Compound	Symmetry	Method	Result
Gd2Sn	#194	r2SCAN	conventional cell volume (6 atoms) 170.0 Å³; volume per atom 28.33 Å³
Sr3Nb3Mo4S14F3	P-6	r2SCAN	conventional cell volume 549.7 Å³; number of formula units Z 1